Computed values

With RPBE, we obtain for Cu2Te [C2/c] a volume of the conventional unit cell of 313.5 Å³ and a number of formula units Z of 4.
With HSE06, we obtain for B1 H6 K1 Mg1 [Cm] a volume of the conventional unit cell (Z = 2) of 196.0 Å³.
With r²SCAN+SOC, we obtain for Ba8 P1 Sb3 [Amm2] a volume of the conventional unit cell of 999.7 Å³, a number of atoms in the cell of 24 and a volume per atom of 41.65 Å³.
Calculations on S2 Se1 Te1 Zn4 [Cm] with PET-MAD-S 1.6+D3(BJ) (machine-learned potential) yield a volume of the conventional unit cell of 352.4 Å³ and a number of formula units Z of 2.
With HSE06, we obtain for Mg1 Sc1 Zr1 [I4mm] a volume of the conventional unit cell of 141.4 Å³ and a number of atoms in the cell of 6.
Calculations on H4 K1 N1 S4 W1 [I-4] with HSE06+D3 yield a volume of the conventional unit cell of 443.7 Å³, a number of atoms in the cell of 22 and a volume per atom of 20.17 Å³.
With HSEsol, we obtain for spinel CdSc2S4 a volume of the conventional unit cell of 1216 Å³ and a number of atoms in the cell of 56.
Calculations on As2 Te1 Y3 [I4/mmm] with r2SCAN yield a volume of the conventional unit cell of 314.4 Å³, a number of atoms in the cell of 12 and a volume per atom of 26.20 Å³.
With LDA, we obtain for Pb2MoO5 [C2/m] a volume of the conventional unit cell of 507.2 Å³ and a number of atoms in the cell of 32.
With PBE, we obtain for Al [Fm-3m] a volume of the conventional unit cell of 66.15 Å³ and a number of atoms in the cell of 4.
Calculations on PdAl2Br4Cl2 [I4/mmm] with PBEsol yield a volume of the conventional unit cell of 439.8 Å³ and a number of formula units Z of 2.
Calculations on As1 P1 Sn1 Zn1 [I212121] with PBEsol+U yield a volume of the conventional unit cell (16 atoms) of 374.0 Å³.
Calculations on LaIr2GeSi [I4mm] with r2SCAN yield a volume of the conventional unit cell (10 atoms) of 181.7 Å³.
Calculations on Ba1 N8 Si4 Sr3 [Cm] with PBEsol yield a volume of the conventional unit cell of 448.9 Å³ and a number of formula units Z of 2.
Calculations on Zn2Sb2S5 [P2] with r²SCAN+rVV10 yield a volume of the conventional unit cell (Z = 1) of 224.0 Å³.
Calculations on Cu2 Ni1 Pd2 [C2/m] with r2SCAN yield a volume of the conventional unit cell (Z = 2) of 128.1 Å³.
Calculations on Ga1 In1 S3 [R3c] with SevenNet-0 (machine-learned potential) yield a volume of the conventional unit cell (hexagonal axes) of 644.2 Å³, a number of atoms in the cell of 30 and a volume per atom of 21.47 Å³.
Calculations on Mo2 Na1 O14 P4 [P1] with r²SCAN+U yield a volume of the conventional unit cell of 275.3 Å³, a number of formula units Z of 1 and a volume per atom of 13.11 Å³.
With r2SCAN, we obtain for B3 Fe1 Hf1 [Cmcm] a volume of the conventional unit cell of 186.8 Å³, a number of atoms in the cell of 20 and a volume per atom of 9.340 Å³.
Calculations on Nb2 Se5 [I4/mmm] with SevenNet-0 (machine-learned potential) yield a volume of the conventional unit cell (Z = 2) of 572.5 Å³.
Calculations on Ag1 La1 O2 [P63/mmc] with SevenNet-l3i5+D3(BJ) (machine-learned potential) yield a volume of the conventional unit cell of 155.0 Å³ and a number of atoms in the cell of 8.
Calculations on O1 S3 Y4 [Cmmm] with r2SCAN yield a volume of the conventional unit cell of 309.6 Å³ and a number of atoms in the cell of 16.
With HSEsol, we obtain for Sr2Pt2Si3Ge3 [C2] a volume of the conventional unit cell of 379.7 Å³ and a number of formula units Z of 2.
With r²SCAN+U, we obtain for Li2Fe2MoO5 [P-1] a volume of the conventional unit cell of 193.4 Å³ and a number of atoms in the cell of 20.